DFT results

With r²SCAN+rVV10, we obtain for orthorhombic SiSeS (Ima2) a mean Bader basin volume (Si) of 6.9 Å³, a mean Bader basin volume (Se) of 37.9 Å³ and a mean Bader basin volume (S) of 33.9 Å³.
Calculations on the (011) surface plane of Rh2O3(III)-type In₂O₃ (terminated by half a layer of O, with In (out of In₂O), InO (out of In₂O), half a layer of O and In beneath) with r²SCAN yield a surface energy of 1.44 J/m².
With r²SCAN+SOC, we obtain for tetragonal CuSbAs₂ (I-42d) (remark: The undoped crystal's own electrons and holes change the coefficient by 10 μV/K or more up to 10²⁰ per cm³ at 300 K, up to 10²⁰ at 600 K and up to 10²¹ at 900 K, and the second set's often at heavier doping and lower temperature too. Those values hang on the overlap, and on giving electrons and holes the same relaxation time. r2SCAN can close a real gap. HSE06 gives these bands no gap) a undoped Seebeck coefficient (a, 300 K) of 8 μV/K, a undoped Seebeck coefficient (a, 600 K) of 8 μV/K, a undoped Seebeck coefficient (a, 900 K) of 7 μV/K, a undoped Seebeck coefficient (c, 300 K) of -7 μV/K, a undoped Seebeck coefficient (c, 600 K) of -14 μV/K and a undoped Seebeck coefficient (c, 900 K) of -13 μV/K.
Calculations on tetragonal CoGe₄ (I4/mmm) with r²SCAN yield a field gradient Vzz (Co) of 1.58 ×10²¹ V/m², a field gradient's asymmetry (Co) of 0.02, a quadrupole coupling size (Co) of 16.1 MHz, a highest NQR line (Co) of 3.45 MHz, a field gradient Vzz (Ge) of 8.55 ×10²¹ V/m² and a field gradient's asymmetry (Ge) of 0.33.
Calculations on hexagonal Mn₃GaC₂ (P6₃/mmc) with r²SCAN yield an absorption of a small sphere in water (400 to 700 nm) of 11 μm²/μm³ and an absorption of a small sphere in water (700 to 1350 nm) of 4.2 μm²/μm³.
With PBEsol, we obtain for CsRbSn2O3 (R-3m) (-0.8% biaxial strain in the (10-10) plane) an energy relative to the unstrained cell of 0.542 meV/atom and a mean in-plane stress, positive in tension of -0.450 GPa.
With r²SCAN+rVV10, we obtain for Cs3In2Cl9 (R-3c) a highest phonon frequency of 310 cm-1, a highest longitudinal phonon frequency at gamma of 308 cm-1, a mean phonon frequency of 132 cm-1, a Debye temperature of the mean phonon frequency of 253 K, a widest phonon gap of 26 cm-1 and a zero point energy of 24.5 meV/atom.
Calculations on Ca2AuAl7 (P-4m2) with r²SCAN yield a states at the Fermi level per eV per atom of its element (Ca 3d) of 0.21, a states at the Fermi level per eV per atom of its element (Au 5d) of 0.071 and a states at the Fermi level per eV per atom of its element (Al 3p) of 0.17.
With r²SCAN+rVV10 with HSE06 band edges, we obtain for Pnma GdGaO₃(110) deposited on P4₂/mnm TiO₂(101) (remark: 4f levels left out) a valence offset (film less substrate) of -1.52 eV and a conduction offset (film less substrate) of 0.93 eV.
With r²SCAN with HSE06 band edges, we obtain for K on Ba's site in BaTa2O6 (P-31m) a unpaired electrons (charge +1) of 0.00, a unpaired electrons (charge 0) of 1 and a unpaired electrons (charge -1) of 0.00.
Calculations on rhombohedral BiCd₂SbO₆ (R3) with r²SCAN yield a rms displacement at 298 K (O, c) of 0.105 Å and a rms displacement at 298 K (O, perpendicular to c) of 0.089 Å.
Calculations on orthorhombic EuSe₂ (Immm) with r²SCAN yield a formation energy of -1.54 eV per atom.